DFT results

Within rSCAN, LiSrAs (lithium strontium arsenide) in No. 187 is found to have a unit-cell volume (3 atoms) of 72.65 Å³. Eu2Co6Be9Si2 in R-3m was studied in PBE, where its unit-cell volume (hexagonal axes, Z = 3) equals 652.1 Å³. beta-W-type Nb3In was studied in PBEsol, where its unit-cell volume (8 atoms) equals 145.7 Å³ and its volume per atom equals 18.22 Å³. ScTaS4 (scandium tantalum sulfide) in No. 10 was studied in r2SCAN+rVV10, where its unit-cell volume (6 atoms) equals 127.1 Å³.